Computed values

Calculations on NiPd in R-3m, No. 166 with DFT-r2SCAN yield an electrons per atom (filled shells, Ni 3d) of 8.7, a band centre from the Fermi level (filled shells, Ni 3d) of -2.22 eV, an electrons per atom (filled shells, Pd 4d) of 9.3 and a band centre from the Fermi level (filled shells, Pd 4d) of -3.21 eV.

With DFT-r2SCAN, we obtain for ScHf in P-6m2 an electrons per atom (filled shells, Sc 3d) of 1.9, a band centre from the Fermi level (filled shells, Sc 3d) of -1.01 eV, an electrons per atom (filled shells, Hf 5d) of 3.1 and a band centre from the Fermi level (filled shells, Hf 5d) of -1.21 eV.

Calculations on YCuGa2 in Cmmm, No. 65 with DFT-r2SCAN yield an electrons per atom (filled shells, Ga 4p) of 2.5 and a band centre from the Fermi level (filled shells, Ga 4p) of -2.87 eV.

With DFT-r2SCAN, we obtain for Sc4CoSn in C2/c, No. 15 an electrons per atom (filled shells, Sc 3d) of 1.8, a band centre from the Fermi level (filled shells, Sc 3d) of -1.48 eV, an electrons per atom (filled shells, Co 3d) of 7.9, a band centre from the Fermi level (filled shells, Co 3d) of -1.98 eV, an electrons per atom (filled shells, Sn 5s) of 1.5 and a band centre from the Fermi level (filled shells, Sn 5s) of -7.73 eV.

With DFT-r2SCAN, we obtain for LaScSi3 in Cmcm, No. 63 an electrons per atom (filled shells, La 5d) of 2.4, a band centre from the Fermi level (filled shells, La 5d) of -2.76 eV, an electrons per atom (filled shells, La 4f) of 0.2, a band centre from the Fermi level (filled shells, La 4f) of -1.59 eV, an electrons per atom (filled shells, Sc 3d) of 1.9 and a band centre from the Fermi level (filled shells, Sc 3d) of -1.74 eV.

With DFT-r2SCAN, we obtain for Ag5In2Ga2 in C2/m, No. 12 an electrons per atom (filled shells, Ga 4s) of 1.4, a band centre from the Fermi level (filled shells, Ga 4s) of -5.98 eV, an electrons per atom (filled shells, Ga 4p) of 2.3 and a band centre from the Fermi level (filled shells, Ga 4p) of -3.65 eV.

Calculations on ZrPdAs2 in P4/nmm, No. 129 with DFT-r2SCAN yield an electrons per atom (filled shells, Zr 4d) of 3.0, a band centre from the Fermi level (filled shells, Zr 4d) of -2.86 eV, an electrons per atom (filled shells, Pd 4d) of 9.3, a band centre from the Fermi level (filled shells, Pd 4d) of -3.16 eV, an electrons per atom (filled shells, As 4s) of 1.6 and a band centre from the Fermi level (filled shells, As 4s) of -11.50 eV.

Calculations on Rb3Ge2Cl7 in I4/mmm, No. 139 with r²SCAN+rVV10 yield an electrons per atom (filled shells, Rb 4p) of 6.0, a band centre from the valence band top (filled shells, Rb 4p) of -11.37 eV, an electrons per atom (filled shells, Ge 4s) of 1.9, a band centre from the valence band top (filled shells, Ge 4s) of -7.00 eV, an electrons per atom (filled shells, Ge 4p) of 1.6 and an electrons per atom (filled shells, Cl 3p) of 5.5.

With r²SCAN+rVV10, we obtain for InSbSe4 in P2/m an electrons per atom (filled shells, In 5s) of 1.0, a band centre from the Fermi level (filled shells, In 5s) of -5.85 eV, an electrons per atom (filled shells, In 5p) of 1.7, an electrons per atom (filled shells, Sb 5s) of 1.5, a band centre from the Fermi level (filled shells, Sb 5s) of -9.84 eV and an electrons per atom (filled shells, Sb 5p) of 2.6.

Calculations on La3Ni2Zn4 in C2/m with DFT-r2SCAN yield an electrons per atom (filled shells, Zn 3d) of 9.9 and a band centre from the Fermi level (filled shells, Zn 3d) of -7.41 eV.

Calculations on Ba2Pd4GaSn in P-3m1, No. 164 with DFT-r2SCAN yield an electrons per atom (filled shells, Ga 4p) of 2.3, a band centre from the Fermi level (filled shells, Ga 4p) of -2.53 eV, an electrons per atom (filled shells, Sn 5s) of 1.5, a band centre from the Fermi level (filled shells, Sn 5s) of -7.84 eV, an electrons per atom (filled shells, Sn 5p) of 3.1 and a band centre from the Fermi level (filled shells, Sn 5p) of -2.84 eV.

Calculations on CuCrHfS4 in P2_1/m, No. 11 with DFT-r2SCAN yield an electrons per atom (filled shells, Cu 3d) of 9.7, a band centre from the Fermi level (filled shells, Cu 3d) of -2.23 eV, an electrons per atom (filled shells, Cr 3d) of 4.7, a band centre from the Fermi level (filled shells, Cr 3d) of -2.34 eV, an electrons per atom (filled shells, Hf 5d) of 2.7 and an electrons per atom (filled shells, S 3p) of 4.7.

With r²SCAN+rVV10, we obtain for CuAuTe4 in P2/c, No. 13 an electrons per atom (filled shells, Te 5p) of 4.2 and a band centre from the Fermi level (filled shells, Te 5p) of -3.33 eV.

With DFT-r2SCAN, we obtain for Y2RuSn2 in Ibam an electrons per atom (filled shells, Y 4d) of 2.0, a band centre from the Fermi level (filled shells, Y 4d) of -2.01 eV, an electrons per atom (filled shells, Ru 4d) of 7.5, a band centre from the Fermi level (filled shells, Ru 4d) of -2.15 eV, an electrons per atom (filled shells, Sn 5s) of 1.4 and a band centre from the Fermi level (filled shells, Sn 5s) of -7.54 eV.

Calculations on AcMn3Ga4O12 in Im-3, No. 204 with r²SCAN+U yield an electrons per atom (filled shells, Ac 6d) of 1.1, a band centre from the valence band top (filled shells, Ac 6d) of -2.95 eV, an electrons per atom (filled shells, Ac 5f) of 0.5, a band centre from the valence band top (filled shells, Ac 5f) of -2.79 eV, an electrons per atom (filled shells, O 2p) of 5.0 and a band centre from the valence band top (filled shells, O 2p) of -2.27 eV.

Calculations on Na3Co5O10 in Cm with r²SCAN+U yield an electrons per atom (filled shells, Co 3d) of 7.1, a band centre from the valence band top (filled shells, Co 3d) of -2.50 eV, an electrons per atom (filled shells, O 2p) of 5.0 and a band centre from the valence band top (filled shells, O 2p) of -3.07 eV.

With DFT-r2SCAN, we obtain for LaMgPd2Ge2 in P-3m1 an electrons per atom (filled shells, Ge 4s) of 1.5, a band centre from the Fermi level (filled shells, Ge 4s) of -8.78 eV, an electrons per atom (filled shells, Ge 4p) of 3.1 and a band centre from the Fermi level (filled shells, Ge 4p) of -2.83 eV.

Calculations on BaCdPuO5 in C2/c with r²SCAN+U yield an electrons per atom (filled shells, Pu 5f) of 4.7, a band centre from the valence band top (filled shells, Pu 5f) of -1.92 eV, an electrons per atom (filled shells, O 2p) of 4.8 and a band centre from the valence band top (filled shells, O 2p) of -2.37 eV.

With DFT-r2SCAN, we obtain for Mn3Ga2Al in Cmmm an electrons per atom (filled shells, Mn 3d) of 5.8, a band centre from the Fermi level (filled shells, Mn 3d) of -2.48 eV, an electrons per atom (filled shells, Ga 4s) of 1.1, a band centre from the Fermi level (filled shells, Ga 4s) of -7.25 eV, an electrons per atom (filled shells, Ga 4p) of 2.6 and a band centre from the Fermi level (filled shells, Ga 4p) of -3.76 eV.

With DFT-r2SCAN, we obtain for Mg2Co5GaSi2 in P4/mbm, No. 127 an electrons per atom (filled shells, Si 3p) of 3.2 and a band centre from the Fermi level (filled shells, Si 3p) of -4.61 eV.

With DFT-r2SCAN, we obtain for Ti8FeAg3 in P4/mmm an electrons per atom (filled shells, Ti 3d) of 2.9, a band centre from the Fermi level (filled shells, Ti 3d) of -1.36 eV, an electrons per atom (filled shells, Fe 3d) of 7.0, a band centre from the Fermi level (filled shells, Fe 3d) of -1.82 eV, an electrons per atom (filled shells, Ag 4d) of 9.7 and a band centre from the Fermi level (filled shells, Ag 4d) of -5.41 eV.

With r²SCAN+U, we obtain for CuMnFe4O8 in F-43m an electrons per atom (filled shells, Cu 3d) of 9.3, an electrons per atom (filled shells, Mn 3d) of 5.2 and an electrons per atom (filled shells, Fe 3d) of 5.7.

Calculations on Ba2CuZn6Ga in R-3m, No. 166 with DFT-r2SCAN yield an electrons per atom (filled shells, Ba 5p) of 6.0, a band centre from the Fermi level (filled shells, Ba 5p) of -13.95 eV, an electrons per atom (filled shells, Cu 3d) of 9.8, a band centre from the Fermi level (filled shells, Cu 3d) of -3.45 eV, an electrons per atom (filled shells, Zn 3d) of 10 and a band centre from the Fermi level (filled shells, Zn 3d) of -7.46 eV.

Calculations on Mg5PdAu2 in Pbam, No. 55 with DFT-r2SCAN yield an electrons per atom (filled shells, Pd 4d) of 9.7, a band centre from the Fermi level (filled shells, Pd 4d) of -3.21 eV, an electrons per atom (filled shells, Au 5d) of 9.8 and a band centre from the Fermi level (filled shells, Au 5d) of -5.14 eV.